With DFT-r2SCAN, we obtain for PrP5 (P21/m, no. 11) an elastic constant (C11) of 92.8 GPa, an elastic constant (C12) of 41.1 GPa, an elastic constant (C13) of 39.3 GPa, an elastic constant (C22) of 161 GPa, an elastic constant (C23) of 39.6 GPa and an elastic constant (C33) of 129 GPa.

Calculations on NH4NaPO3F·H2O (Pc, no. 7) with r²SCAN+rVV10 yield an elastic constant (C44) of 9.1 GPa, an elastic constant (C55) of 14.5 GPa, an elastic constant (C66) of 18.3 GPa, an elastic constant (C15) of 1.8 GPa, an elastic constant (C25) of 2.2 GPa and an elastic constant (C35) of 2.4 GPa.

With r²SCAN+rVV10, we obtain for TlAuBr3 (Cmc21, no. 36) (remark: elastically unstable) an elastic constant (C11) of 81.3 GPa, an elastic constant (C12) of 9.6 GPa, an elastic constant (C13) of 14.8 GPa, an elastic constant (C22) of 24.6 GPa, an elastic constant (C23) of 22.0 GPa and an elastic constant (C33) of 26.7 GPa.

With r²SCAN+rVV10, we obtain for BaSiAs2 (I-42d) an elastic constant (C11) of 111 GPa, an elastic constant (C12) of 49.2 GPa, an elastic constant (C13) of 30.4 GPa, an elastic constant (C33) of 55.8 GPa, an elastic constant (C44) of 25.1 GPa and an elastic constant (C66) of 33.9 GPa.